We ran DFT (r2SCAN) on Y6Ru2Ga (Immm) and found that its mean atoms-in-molecules (AIM) charge on Y is 1.19 e, its mean atoms-in-molecules (AIM) charge on Ru is -2.46 e and its mean atoms-in-molecules (AIM) charge on Ga is -2.19 e.
We ran DFT (r2SCAN) on F9HfIn3 (Cc) and found that its mean atoms-in-molecules (AIM) charge on In is 1.33 e, its mean atoms-in-molecules (AIM) charge on Hf is 2.92 e and its mean atoms-in-molecules (AIM) charge on F is -0.77 e.
When Mo3V3W2 (Immm) is calculated with DFT (r2SCAN), the mean atoms-in-molecules (AIM) charge on V is 0.64 e, the mean atoms-in-molecules (AIM) charge on W is -0.45 e and the mean atoms-in-molecules (AIM) charge on Mo is -0.34 e.
When BaFe4O7Y (P2_1) is calculated with r2SCAN+U, the mean atoms-in-molecules (AIM) charge on Ba is 1.58 e, the mean atoms-in-molecules (AIM) charge on Y is 2.26 e, the mean atoms-in-molecules (AIM) charge on Fe is 1.45 e and the mean atoms-in-molecules (AIM) charge on O is -1.38 e.
We ran DFT (r2SCAN) on AlCu3Y2Zn4 (P-4m2) and found that its mean atoms-in-molecules (AIM) charge on Y is 1.73 e, its mean atoms-in-molecules (AIM) charge on Cu is -0.71 e, its mean atoms-in-molecules (AIM) charge on Zn is -0.59 e and its mean atoms-in-molecules (AIM) charge on Al is 1.03 e.
When Ho2HfS5 (Pnma) is calculated with DFT (r2SCAN), the mean atoms-in-molecules (AIM) charge on Ho is 1.97 e, the mean atoms-in-molecules (AIM) charge on Hf is 2.25 e and the mean atoms-in-molecules (AIM) charge on S is -1.24 e.
We ran DFT (r2SCAN) on Ag7Al5Ba (Imm2) and found that its mean atoms-in-molecules (AIM) charge on Ba is 1.16 e, its mean atoms-in-molecules (AIM) charge on Ag is -0.58 e and its mean atoms-in-molecules (AIM) charge on Al is 0.58 e.
We ran r2SCAN+U on Cs4O5Pu (I4) and found that its mean atoms-in-molecules (AIM) charge on Cs is 0.83 e, its mean atoms-in-molecules (AIM) charge on Pu is 2.52 e and its mean atoms-in-molecules (AIM) charge on O is -1.17 e.
When Ba2LaNbO6 (C2/m) is calculated with DFT (r2SCAN), the mean atoms-in-molecules (AIM) charge on Ba is 1.58 e, the mean atoms-in-molecules (AIM) charge on La is 2.10 e, the mean atoms-in-molecules (AIM) charge on Nb is 2.87 e and the mean atoms-in-molecules (AIM) charge on O is -1.35 e.
When F6FeK2Tl (P2_1/c) is calculated with r2SCAN+U, the mean atoms-in-molecules (AIM) charge on K is 0.90 e, the mean atoms-in-molecules (AIM) charge on Tl is 0.88 e, the mean atoms-in-molecules (AIM) charge on Fe is 2.13 e and the mean atoms-in-molecules (AIM) charge on F is -0.80 e.
We ran DFT (r2SCAN) on AsCu4P2Sr (P4/mmm) and found that its mean atoms-in-molecules (AIM) charge on Sr is 1.38 e, its mean atoms-in-molecules (AIM) charge on Cu is 0.23 e, its mean atoms-in-molecules (AIM) charge on As is -0.67 e and its mean atoms-in-molecules (AIM) charge on P is -0.81 e.
We ran r2SCAN+rVV10 on BaLa5S6 (C2/m) and found that its mean atoms-in-molecules (AIM) charge on Ba is 1.24 e, its mean atoms-in-molecules (AIM) charge on La is 1.61 e and its mean atoms-in-molecules (AIM) charge on S is -1.55 e.